Computed values

1. CsInSb (P4/nmm): r2SCAN+rVV10 volume of the conventional unit cell 237.5 Å³, number of atoms in the cell 6, volume per atom 39.59 Å³
2. Ga1 Sb1: DFT-r2SCAN unit-cell volume 231.0 Å³, number of formula units Z 4
3. Br6 Co1 Li1 Rb2 (P3̄m1): r2SCAN+rVV10 unit-cell volume 280.2 Å³, number of formula units Z 1
4. Co5 Hf6 Mo1 (Immm): DFT-r2SCAN unit cell volume (24 atoms) 387.0 Å³
5. C1 Hf1 N2 Nb2 (P3̄m1): MACE-MPA-0 (machine-learned potential) unit cell volume (Z = 1) 68.21 Å³, volume per atom 11.37 Å³
6. Mo1 Se6 W1 (P4mm): DFT-PBEsol (remark: doubtful: it relaxed to a cell whose proportions differ from the given one's by over 8%) volume of the unit cell 263.8 Å³, number of formula units Z 1
7. Au1 Ho1 O3 (P2₁/m): DFT-r2SCAN unit cell volume (10 atoms) 125.5 Å³, volume per atom 12.55 Å³
8. Ni3 Sr1 (R3̄m): SevenNet-l3i5 (machine-learned potential) unit cell volume (hexagonal axes, Z = 9) 563.1 Å³
9. As1 Pt1 Sr1 (P6₃/mmc): HSE12s unit-cell volume (6 atoms) 141.5 Å³
10. Rb2OsCl4Br2 (I4/mmm): DFT-PBEsol unit cell volume 500.4 Å³, number of atoms in the cell 18
11. Ge1 O4 Sn1 (I4₁md): MACE-MPA-0+D3(BJ) (machine-learned potential) cell volume 263.5 Å³, number of formula units Z 4
12. Br1 S1 Zr1 (Pmmn): rev-vdW-DF2 volume of the unit cell 144.4 Å³, number of formula units Z 2
13. Ca1 Ge2 Mg5 O2 (Imm2): DFT-PBEsol unit cell volume (20 atoms) 317.3 Å³
14. Re1 S4 W1 (P6̄m2): PBE+D3(BJ) volume of the unit cell (6 atoms) 103.2 Å³
15. O5 Ta1 V1 (Pmc2₁): DFT-PBEsol (remark: doubtful: it relaxed to a cell whose proportions differ from the given one's by over 8%) volume of the unit cell 218.1 Å³, number of formula units Z 2
16. Ni1 Pa1 S3 Sr1 (Cmcm): DFT-r2SCAN volume of the conventional unit cell 511.2 Å³, number of atoms in the cell 24, volume per atom 21.30 Å³
17. Cd1 Hg2 Mg1 S4 (P3m1): DFT-r2SCAN conventional cell volume 200.3 Å³, number of formula units Z 1
18. Hf3V2N5 (Immm): DFT-PBE unit cell volume 216.8 Å³, number of atoms in the cell 20
19. Mg2 Na14 Te9 (P3̄): r2SCAN+rVV10 unit-cell volume (25 atoms) 822.5 Å³
20. Ba (Im3̄m): DFT-r2SCAN volume of the conventional unit cell (2 atoms) 130.1 Å³, volume per atom 65.05 Å³
21. Ga2 S1 Se1 Te1 (Cc): PET-OMat-S (machine-learned potential) unit cell volume (20 atoms) 603.2 Å³
22. Co1 Ge2 (Cmce): DFT-r2SCAN conventional cell volume (Z = 8) 338.9 Å³, volume per atom 14.12 Å³
23. Hg1 Mg3 S2 Se2 (R3m): PET-MAD-S 1.6 (machine-learned potential) volume of the conventional unit cell (hexagonal axes) 608.9 Å³, number of formula units Z 3
24. Y2ZrScSn4 (Cm): DFT-PBEsol volume of the conventional unit cell (Z = 2) 393.4 Å³